Computed values

r2SCAN predicts that Sc6Rh5Si [Cmmm] has an unscreened free-carrier plasma energy ħω_p of 3.80 eV, a minimum unscreened ħω_p over polarizations of 3.60 eV, a lowest plasmon energy of 12.65 eV, a −ε1/ε2 at 633 nm of 0.51, a solar energy absorption of an opaque layer of 41 % and a VLT (10 nm film) of 49 %.
r2SCAN+U gives the manganese platinum oxide Mn2Pt2O7 [Fd-3m] an unscreened free-carrier plasma energy ħω_p of 1.58 eV, a solar energy absorption of an opaque layer of 74 %, a VLT (10 nm film) of 74 % and a mean imaginary part of the interband dielectric function from 800 to 2500 nm of 10.
r2SCAN predicts that intermetallic LaMg2Ga2 [I4/mmm] has an unscreened free-carrier plasma energy ħω_p of 3.83 eV, a minimum unscreened ħω_p over polarizations of 3.46 eV, a lowest plasmon energy of 12.65 eV, a −ε1/ε2 at 633 nm of 0.17, a solar energy absorption of an opaque layer of 40 % and a VLT (10 nm film) of 24 %.
r2SCAN gives intermetallic Rh6Ga5Sn [Cmmm] an unscreened free-carrier plasma energy ħω_p of 5.66 eV, a minimum unscreened ħω_p over polarizations of 4.87 eV, a lowest plasmon energy of 18.53 eV, a solar energy absorption of an opaque layer of 44 %, a VLT (10 nm film) of 29 % and a hyperbolic spectral bandwidth Δ(ħω) of 0.00 eV.
r2SCAN predicts that the strontium platinum silicide Sr3Pt2Si2 [Immm] has an unscreened free-carrier plasma energy ħω_p of 3.33 eV, a minimum unscreened ħω_p over polarizations of 1.50 eV, a lowest plasmon energy of 8.09 eV, a −ε1/ε2 at 633 nm of 0.56 and a solar energy absorption of an opaque layer of 44 %.
r2SCAN gives TaN [P-62m] an unscreened free-carrier plasma energy ħω_p of 3.24 eV, a lowest plasmon energy of 0.66 eV, an onset of interband transitions of 1.02 eV, a transparency bandwidth above the plasmon resonance of 0.35 eV, a solar energy absorption of an opaque layer of 54 % and a VLT (10 nm film) of 31 %.
r2SCAN predicts that the lanthanum thorium nitride LaTh3N4 [Cmmm] has an unscreened free-carrier plasma energy ħω_p of 4.84 eV, a minimum unscreened ħω_p over polarizations of 4.68 eV, a lowest plasmon energy of 2.25 eV, a transparency bandwidth above the plasmon resonance of 0.00 eV, a −ε1/ε2 at 633 nm of 1.5 and a solar energy absorption of an opaque layer of 37 %.
r2SCAN gives the copper hafnium nitride CuHf4N3 [R-3m] an unscreened free-carrier plasma energy ħω_p of 2.90 eV, a minimum unscreened ħω_p over polarizations of 2.70 eV, a lowest plasmon energy of 15.15 eV, a −ε1/ε2 at 633 nm of 0.54, a solar energy absorption of an opaque layer of 35 % and a VLT (10 nm film) of 29 %.
r2SCAN predicts that the scandium tungsten antimonide Sc6WSb2 [P-62m] has an unscreened free-carrier plasma energy ħω_p of 1.19 eV, a minimum unscreened ħω_p over polarizations of 1.01 eV, a lowest plasmon energy of 14.70 eV, a −ε1/ε2 at 633 nm of 0.19, a solar energy absorption of an opaque layer of 49 % and a VLT (10 nm film) of 31 %.
r2SCAN predicts that intermetallic Sc6RuZn5 [Cmmm] has an unscreened free-carrier plasma energy ħω_p of 3.48 eV, a minimum unscreened ħω_p over polarizations of 3.27 eV, a lowest plasmon energy of 13.43 eV, a solar energy absorption of an opaque layer of 47 %, a VLT (10 nm film) of 27 % and a hyperbolic spectral bandwidth Δ(ħω) of 0.00 eV.
r2SCAN predicts that intermetallic SrAgGa [C2/m] has an unscreened free-carrier plasma energy ħω_p of 3.54 eV, a minimum unscreened ħω_p over polarizations of 2.49 eV, a lowest plasmon energy of 10.24 eV, a −ε1/ε2 at 633 nm of 0.19, a solar energy absorption of an opaque layer of 40 % and a VLT (10 nm film) of 29 %.
r2SCAN gives intermetallic Ti2MnRh3 [Cmmm] an unscreened free-carrier plasma energy ħω_p of 4.11 eV, a minimum unscreened ħω_p over polarizations of 3.09 eV, a lowest plasmon energy of 11.18 eV, a solar energy absorption of an opaque layer of 44 %, a VLT (10 nm film) of 18 % and a hyperbolic spectral bandwidth Δ(ħω) of 0.00 eV.
r2SCAN gives the molybdenum silicide MoSi [P4/nmm] an unscreened free-carrier plasma energy ħω_p of 3.84 eV, a minimum unscreened ħω_p over polarizations of 3.48 eV, a lowest plasmon energy of 22.69 eV, a solar energy absorption of an opaque layer of 46 %, a VLT (10 nm film) of 18 % and a hyperbolic spectral bandwidth Δ(ħω) of 0.00 eV.
r2SCAN gives intermetallic NiPt5Ag2 [I4/mmm] an unscreened free-carrier plasma energy ħω_p of 4.82 eV, a minimum unscreened ħω_p over polarizations of 3.54 eV, a −ε1/ε2 at 633 nm of 0.69, a solar energy absorption of an opaque layer of 28 %, a VLT (10 nm film) of 19 % and a hyperbolic spectral bandwidth Δ(ħω) of 0.00 eV.
r2SCAN predicts that Mg2Ru2Ga [P4/mbm] has an unscreened free-carrier plasma energy ħω_p of 3.28 eV, a minimum unscreened ħω_p over polarizations of 2.82 eV, a lowest plasmon energy of 14.47 eV, a −ε1/ε2 at 633 nm of 0.03, a solar energy absorption of an opaque layer of 45 % and a VLT (10 nm film) of 27 %.
r2SCAN gives Ti3NbC2P2 [P3m1] an unscreened free-carrier plasma energy ħω_p of 3.13 eV, a minimum unscreened ħω_p over polarizations of 2.64 eV, a lowest plasmon energy of 21.22 eV, a solar energy absorption of an opaque layer of 47 %, a VLT (10 nm film) of 24 % and a hyperbolic spectral bandwidth Δ(ħω) of 0.00 eV.